CaPd2Zn2 in No. 69 / SOGGA11 / volume of the unit cell: 403.3 Å³ / number of formula units Z: 4
SnPb2CGe2 in I-4m2 / DFT (PBEsol) / volume of the unit cell: 311.6 Å³ / number of atoms in the cell: 12
inverse Heusler Fe2CoSi in No. 216 / DFT (PBEsol) / volume of the unit cell (16 atoms): 169.4 Å³
TiCoPdAl in No. 216 / r2SCAN+rVV10 / volume of the unit cell (Z = 4): 220.2 Å³
NbS2 in No. 140 / DFT (r2SCAN) / volume of the unit cell (Z = 8): 562.1 Å³
marcasite-type RuP2 / optB86b-vdW / volume of the unit cell (Z = 2): 87.66 Å³
Ta2TiO6 in No. 8 / DFT (PBEsol) / volume of the unit cell (36 atoms): 407.2 Å³
WN in No. 109 / LDA+SOC / volume of the unit cell: 78.97 Å³ / number of formula units Z: 4
Y2Si3 in No. 44 / hybrid DFT (HSE06) / volume of the unit cell (Z = 2): 212.7 Å³
Bi4TeSe2 in No. 166 / r2SCAN+D4 / volume of the unit cell (hexagonal axes, Z = 3): 676.6 Å³
KBaAsO4 in Pnma / DFT (r2SCAN) / volume of the unit cell: 472.6 Å³ / number of formula units Z: 4
SrH2PbO2Cl2 in Cm / DFT (r2SCAN) / volume of the unit cell (16 atoms): 285.5 Å³
Mg2Rh6C in No. 225 / HSE12 / volume of the unit cell (36 atoms): 475.8 Å³
tapiolite FeTa2O6 / PET-OMat-S (machine-learned potential) / volume of the unit cell: 216.0 Å³ / number of atoms in the cell: 18
SnNI in No. 129 / HSE06+D3(BJ) / volume of the unit cell (6 atoms): 130.0 Å³ / volume per atom: 21.66 Å³
Sn3PbTe4 in No. 221 / SevenNet-l3i5 (machine-learned potential) / volume of the unit cell (8 atoms): 268.7 Å³ / volume per atom: 33.59 Å³